Calculated properties

When Nb5O8Ra (space group P4/m) is calculated with DFT (r2SCAN), the unit cell volume (Z = 1) is 183.3 Å³ and the volume per atom is 13.09 Å³.

We ran DFT (r2SCAN) on O15Pb5Ti3Zr2 (space group Pmm2) and found that its unit cell volume is 342.8 Å³, its number of atoms in the cell is 25 and its volume per atom is 13.71 Å³.

When Sc2Se (space group P4/nmm) is calculated with HSE03, the volume of the unit cell (Z = 2) is 132.3 Å³.

When AgBaFTe (space group P4/nmm) is calculated with r2SCAN+rVV10, the volume of the conventional unit cell is 196.4 Å³ and the number of atoms in the cell is 8.

When LiMgPb2 (space group P4/mmm) is calculated with DFT (r2SCAN), the unit cell volume is 96.40 Å³, the number of formula units Z is 1 and the volume per atom is 24.10 Å³.

We ran DFT (r2SCAN) on Rh2CuGe (space group Fm-3m) and found that its conventional cell volume (Z = 4) is 208.8 Å³ and its volume per atom is 13.05 Å³.

We ran PET-OMAD-S (machine-learned potential) on AsGa4P2Sb (space group Cm) and found that its unit cell volume is 362.5 Å³ and its number of formula units Z is 2.

We ran DFT (r2SCAN) on Mn5FeZn2C2 (space group P4/mmm) and found that its volume of the unit cell (Z = 1) is 123.5 Å³ and its volume per atom is 12.35 Å³.

When CaMg3La2 (space group P4/mmm) is calculated with MACE-MPA-0 (machine-learned potential), the unit cell volume is 187.6 Å³ and the number of formula units Z is 1.

When BFe2 (space group I4/mcm) is calculated with DFT-PBEsol, the unit-cell volume is 103.5 Å³ and the number of atoms in the cell is 12.

We ran DFT (r2SCAN) on O8Si3Sn (space group C2) and found that its unit cell volume is 363.6 Å³ and its number of atoms in the cell is 24.

We ran DFT (r2SCAN) on Mo4Ir2PtAg (space group Pmm2) and found that its volume of the conventional unit cell is 121.1 Å³ and its number of formula units Z is 1.

When B4PuTc (space group Pbam) is calculated with DFT (r2SCAN), the conventional cell volume is 249.4 Å³, the number of atoms in the cell is 24 and the volume per atom is 10.39 Å³.

When AuPd3Si4Y2 (space group P-4m2) is calculated with DFT (r2SCAN), the unit cell volume (10 atoms) is 172.9 Å³ and the volume per atom is 17.29 Å³.

When CaBr2·4H2O (space group P-1) is calculated with r2SCAN+rVV10, the conventional cell volume is 339.3 Å³, the number of formula units Z is 2 and the volume per atom is 11.31 Å³.

We ran r2SCAN+rVV10 on HfPtSe4 (space group P-3m1) and found that its conventional cell volume (Z = 1) is 141.4 Å³ and its volume per atom is 23.57 Å³.

When O12SbY6 (space group R-3) is calculated with hybrid DFT (HSE06), the cell volume V (hexagonal axes) is 768.6 Å³ and the number of atoms in the cell is 57.

When (C4H4N2)(C2I2) (space group C2/m) is calculated with r2SCAN+D4, the cell volume V (Z = 2) is 444.4 Å³ and the volume per atom is 15.87 Å³.

When La2RuPd (space group Amm2) is calculated with DFT-PBEsol, the unit-cell volume is 186.0 Å³ and the number of formula units Z is 2.

When TaAuCo (space group P63/mmc) is calculated with DFT (r2SCAN), the cell volume (Z = 2) is 89.26 Å³.

We ran DFT (r2SCAN) on Ag7InAl8S16 (space group I-4) and found that its cell volume is 1394 Å³ and its number of atoms in the cell is 64.

We ran DFT-PBEsol on Cu2Co2PtNi (space group P4/mmm) and found that its unit-cell volume (Z = 1) is 69.64 Å³.

When Ir2VO7 (space group Pna21) is calculated with r2SCAN+rVV10, the cell volume is 417.2 Å³ and the number of formula units Z is 4.

When Na15Sn4 (space group I-43d) is calculated with DFT (r2SCAN), the conventional cell volume is 2231 Å³ and the number of atoms in the cell is 76.